Formula & Space group & Method & Remark & E_f [eV/atom] & measured \\
\hline
orthorhombic VO₂Cl & Ima2, no. 46 & r²SCAN+U & - & -1.88 & VO2Cl (phase not stated): formation enthalpy = -1.98 eV/atom (298 K) \\
ThGeTe & Imm2 & r²SCAN+rVV10 & - & -1.16 & - \\
cubic ErRu₃C & Pm3̄m, no. 221 & DFT (r2SCAN) & - & -0.30 & - \\
K2TeI2Br4 & I4/m & r²SCAN+rVV10 & - & -1.04 & - \\
triclinic Y₂AsO₃F₃ & P1̄, no. 2 & r²SCAN+D4 & - & -3.46 & - \\
cubic Ca₃Bi₂Ge₃O₁₂ & Ia3̄d, no. 230 & DFT (r2SCAN) & - & -2.20 & - \\
trigonal Li₃NiO₃ & P312, no. 149 & DFT (r2SCAN) & - & -1.58 & - \\
hexagonal HgHfF₆ & P6̄, no. 174 & r²SCAN+rVV10 & - & -3.16 & - \\
benitoite-type BaTiGe₃O₉ & - & DFT (r2SCAN) & - & -2.40 & - \\
NbReB & Fmmm & DFT (r2SCAN) & doubtful: it includes the strain energy of another functional's geometry & -0.42 & - \\
B5H9 & I4mm & r²SCAN+rVV10 & - & -0.04 & - \\
tetragonal Li₅CrS₃ & P4/nmm, no. 129 & DFT (r2SCAN) & - & -1.29 & - \\
L11 PtAg & R-3m & r²SCAN+rVV10 & doubtful: it includes the strain energy of another functional's geometry & -0.08 & - \\
hexagonal TiNbSn & P6₃/mmc, no. 194 & DFT (r2SCAN) & - & -0.32 & - \\
MnP-type FeP & - & DFT (r2SCAN) & - & -0.45 & formation enthalpy = -126 kJ/mol (298 K) \\
monoclinic Ba₂SrPb₂O₇ & Cc, no. 9 & DFT (r2SCAN) & - & -2.09 & - \\
ZrNb2AsTe3 & P21/m & r²SCAN+rVV10 & - & -0.80 & - \\
Y2CuO2Br3 & P21/m & r²SCAN+rVV10 & - & -2.50 & - \\
orthorhombic ScGe & Cmcm, no. 63 & DFT (r2SCAN) & - & -0.90 & - \\
TlMn3O6 & Cm & r²SCAN+U & - & -1.74 & - \\
MgB2O4 & P21 & DFT (r2SCAN) & - & -2.71 & - \\
triclinic HfTa₁₅O₃₅ & P1, no. 1 & DFT (r2SCAN) & - & -2.95 & - \\
xenotime YPO₄ & I4₁/amd, no. 141 & hybrid DFT (HSE06) & - & -3.19 & - \\
TlLaSe3 & Pmmn & r²SCAN+rVV10 & - & -1.32 & - \\